First-principles data

monoclinic HfO2 (P21/c) by SevenNet-l3i5+D3(BJ) (machine-learned potential) => volume of the conventional unit cell (Z = 4) 137.8 Å³